DFT results

Compound, Symmetry, Theory, Result
MgMnF4, C2/c, r2SCAN+U, TN 4.3 K; mean-field transition temperature TMF 9.2 K; θCW 6.0 K; bandwidth of spin-wave excitations 1.8 meV; maximum spin wave speed c_max 0.15 km s⁻¹; lowest magnon propagation speed 0.05 km s⁻¹
orthorhombic RbLuMnSe3, No. 63, DFT-r2SCAN, TN 119 K; mean-field transition temperature TMF 265 K; θCW -340 K; bandwidth of spin-wave excitations 32 meV; maximum spin wave speed c_max 20 km s⁻¹
triclinic Gd2GeO4(CO3), No. 2, DFT-r2SCAN, TN 1.6 K; mean-field transition temperature TMF 4.8 K; θCW -4.9 K
La2MgMnSe5, Cmc21, DFT-r2SCAN, TN 34 K; mean-field transition temperature TMF 159 K; θCW -166 K; bandwidth of spin-wave excitations 17 meV; maximum spin wave speed c_max 11 km s⁻¹
monoclinic CoGaTeO6, No. 15, r2SCAN+U, TN 83 K; mean-field transition temperature TMF 108 K; θCW -80 K; bandwidth of spin-wave excitations 15 meV; maximum spin wave speed c_max 10 km s⁻¹; lowest magnon propagation speed 2.8 km s⁻¹
triclinic C12H40As2Mn3N8S8, No. 2, r2SCAN+rVV10, TN 18 K; mean-field transition temperature TMF 63 K; θCW -72 K; bandwidth of spin-wave excitations 7.0 meV; maximum spin wave speed c_max 4.3 km s⁻¹
Sr2YAlCr2O7, Ima2, DFT-r2SCAN, TN 357 K; mean-field transition temperature TMF 1120 K; θCW -1230 K; bandwidth of spin-wave excitations 158 meV; maximum spin wave speed c_max 46 km s⁻¹
monoclinic MnH2CPO6, No. 12, r2SCAN+U, TN 11 K; mean-field transition temperature TMF 18 K; θCW -7.1 K; bandwidth of spin-wave excitations 2.3 meV; maximum spin wave speed c_max 0.86 km s⁻¹; lowest magnon propagation speed 0.37 km s⁻¹
monoclinic Li2CrCl4, No. 15, r2SCAN+U, TN 6.1 K; mean-field transition temperature TMF 19 K; θCW -15 K; bandwidth of spin-wave excitations 3.1 meV; maximum spin wave speed c_max 1.4 km s⁻¹; lowest magnon propagation speed 0.22 km s⁻¹
tetragonal Ba2YCu2InO7, No. 123, DFT-r2SCAN, TN 214 K; mean-field transition temperature TMF 372 K; θCW -337 K; bandwidth of spin-wave excitations 485 meV; maximum spin wave speed c_max 140 km s⁻¹; lowest magnon propagation speed 4.0 km s⁻¹
trigonal KNaRhCl6, No. 149, r2SCAN+rVV10, TN 15 K; mean-field transition temperature TMF 34 K; θCW -4.1 K; bandwidth of spin-wave excitations 21 meV; maximum spin wave speed c_max 9.2 km s⁻¹; lowest magnon propagation speed 3.4 km s⁻¹
tetragonal Rb3WCl7, No. 127, r2SCAN+U+rVV10, TN 2.9 K; mean-field transition temperature TMF 4.1 K; θCW -4.1 K; bandwidth of spin-wave excitations 1.1 meV; maximum spin wave speed c_max 0.73 km s⁻¹; lowest magnon propagation speed 0.58 km s⁻¹